DFT results

AlSiCN in P3m1 / SCAN / unit cell volume (Z = 1) 41.58 Å³
Sc2IrIn in Fm-3m / r2SCAN / unit cell volume (16 atoms) 305.0 Å³
In3P2As in No. 164 / GFN1-xTB (tight binding) / unit cell volume (6 atoms) 118.7 Å³
silver gallium oxide (AgGaO2) in No. 122 / HSE06 / unit cell volume 219.0 Å³ / number of atoms in the cell 16 / volume per atom 13.69 Å³
Zr5Sc4S9 in No. 187 / r²SCAN+rVV10 / unit cell volume 317.3 Å³ / number of atoms in the cell 18
Ca2Cd2AsS2Cl in Imm2 / PET-MAD-S 1.6 (machine-learned potential) / unit cell volume 386.8 Å³ / number of formula units Z 2
Sr3SiO in Imma / revPBE0 / unit cell volume (Z = 4) 519.6 Å³
Ba3NF3 in No. 11 / r²SCANh / unit cell volume (14 atoms) 317.9 Å³
Al3In2P4As in No. 44 / PBEsol / unit cell volume 454.1 Å³ / number of formula units Z 2
Bi2InLiK2 in No. 72 / r²SCAN+rVV10 / unit cell volume (24 atoms) 793.4 Å³ / volume per atom 33.06 Å³
BiSn2Mg8 in No. 12 / r2SCAN / unit cell volume (Z = 2) 522.1 Å³
CoSrAsO6 in No. 149 / r²SCAN+U / unit cell volume (9 atoms) 111.4 Å³
LuAgRb2F6 in No. 225 / r2SCAN / unit cell volume 737.3 Å³ / number of atoms in the cell 40
Ge3SnSeTe3 in No. 123 / HSE06 / unit cell volume 216.2 Å³ / number of atoms in the cell 8 / volume per atom 27.02 Å³
CoScLi2F7 in No. 74 / PBE+U / unit cell volume 563.2 Å³ / number of atoms in the cell 44 / volume per atom 12.80 Å³
halite (sodium chloride) / PET-OMat-S (machine-learned potential) / unit cell volume (Z = 4) 184.7 Å³